Calculated properties

Crystal; Space group; System; Method; Remark; Binding energy of one added H atom [eV]; Volume that one added H atom takes up [Å³]; Change of the cell's net moment with one H atom added [μB]
N39 Nd4 Ti26; C2/m; H interstitial defect (H_i); DFT (r2SCAN); 4f moments left out; 1.98; -0.6; 0.00